DFT results

Calculations on Sr2CrReO6 (Fm-3m) with DFT-HSE06 yield a highest Cr on-site moment magnitude within atom-centered spheres of 2.32 μB and a highest Re on-site moment magnitude within atom-centered spheres of 0.90 μB. Calculations on KCoRhCl6 (C2, no. 5) with DFT-HSE06 yield a highest Co on-site moment magnitude within atom-centered spheres of 2.69 μB. With DFT-HSE06, we obtain for Rb2FeF5 (P4/mmm, no. 123) a highest Fe on-site moment magnitude within atom-centered spheres of 4.08 μB and a highest F on-site moment magnitude within atom-centered spheres of 0.10 μB. In experiments on Rb2FeF5 (Pnma), the ordered moment is 3.5 μB (for Fe, extrapolated to 0 K). Calculations on Ni2WSe4 (I-42m) with DFT-HSE06 yield a highest Ni on-site moment magnitude within atom-centered spheres of 0.89 μB. Calculations on LaCeTh2N4 (P2/m, no. 10) with DFT-HSE06 yield a highest Ce on-site moment magnitude within atom-centered spheres of 0.94 μB. With DFT-HSE06, we obtain for RbCuInF6 (Imma, no. 74) a highest Cu on-site moment magnitude within atom-centered spheres of 0.82 μB. With DFT-HSE06, we obtain for NaLi2PdF8 (P2/m, no. 10) a highest F on-site moment magnitude within atom-centered spheres of 0.48 μB. Calculations on C12H32Cl2CuN4O8 (P-1, no. 2) with DFT-HSE06 yield a highest Cu on-site moment magnitude within atom-centered spheres of 0.65 μB. Calculations on Rb2Cu3CoF12 (C2/m) with DFT-HSE06 yield a highest Co on-site moment magnitude within atom-centered spheres of 3.14 μB, a highest Cu on-site moment magnitude within atom-centered spheres of 1.14 μB and a highest F on-site moment magnitude within atom-centered spheres of 0.15 μB. Calculations on trirutile LiFe2F6 (P42nm, no. 102) with DFT-HSE06 yield a highest Fe on-site moment magnitude within atom-centered spheres of 4.11 μB and a highest F on-site moment magnitude within atom-centered spheres of 0.11 μB. Calculations on TlPt(PO4)2 (R-3, no. 148) with DFT-HSE06 yield a highest Tl on-site moment magnitude within atom-centered spheres of 0.22 μB and a highest O on-site moment magnitude within atom-centered spheres of 0.18 μB. With DFT-HSE06, we obtain for YPd2F8 (C2/m) a highest Pd on-site moment magnitude within atom-centered spheres of 0.31 μB. With DFT-HSE06, we obtain for RbRh4O8 (C2/m, no. 12) a highest Rh on-site moment magnitude within atom-centered spheres of 0.36 μB and a highest O on-site moment magnitude within atom-centered spheres of 0.30 μB. With DFT-HSE06, we obtain for WO(PO4) (Fddd) a highest W on-site moment magnitude within atom-centered spheres of 0.42 μB. Calculations on Cs2MnGeBr6 (Fm-3m) with DFT-HSE06 yield a highest Mn on-site moment magnitude within atom-centered spheres of 4.52 μB. Calculations on Sr2LaMoO6 (C2/m) with DFT-HSE06 yield a highest Mo on-site moment magnitude within atom-centered spheres of 0.51 μB.